Pb$_{2}$TlNaCl$_{6}$ (R3, No. 146) was studied in r²SCAN+rVV10, where its n-type DOS effective mass equals 7.4 mₑ, its electron effective density of states (Nc) at 300 K equals 5.1e+20 cm^-3, its energy distance from the lowest conduction band to the next equals 0.09 eV, its m$_{h}$* equals 0.87 mₑ, its hole density-of-states effective mass equals 0.83 mₑ and its effective density of states in the valence band at 300 K equals 1.9e+19 cm^-3. Within r²SCAN+rVV10, C$_{5}$H$_{3}$NO$_{3}$S (Pna2$_{1}$, No. 33) is found to have an n-type DOS effective mass of 11 mₑ, an electron effective density of states (Nc) at 300 K of 8.8e+20 cm^-3, an energy distance from the lowest conduction band to the next of 0.00 eV, a m$_{h}$* of 6.8 mₑ, a hole density-of-states effective mass of 5.1 mₑ and an effective density of states in the valence band at 300 K of 2.9e+20 cm^-3. Within r²SCAN+rVV10, KTl2PaS4 (P2/m) is found to have an n-type DOS effective mass of 5.0 mₑ, an electron effective density of states (Nc) at 300 K of 2.8e+20 cm^-3, an energy distance from the lowest conduction band to the next of 0.10 eV, a m$_{h}$* of 0.77 mₑ, a hole density-of-states effective mass of 0.99 mₑ and an effective density of states in the valence band at 300 K of 2.5e+19 cm^-3. Fe$_{2}$P$_{2}$O$_{7}$ (P2$_{1}$/c, No. 14) was studied in r²SCAN+U, where its n-type DOS effective mass equals 5.1 mₑ, its electron effective density of states (Nc) at 300 K equals 2.9e+20 cm^-3, its gap to the next-higher conduction band in the same spin channel equals 0.00 eV, its hole density-of-states effective mass equals 20 mₑ, its effective density of states in the valence band at 300 K equals 2.2e+21 cm^-3 and its E(VB) − E(VB−1) in the spin channel of the valence-band maximum equals 0.00 eV.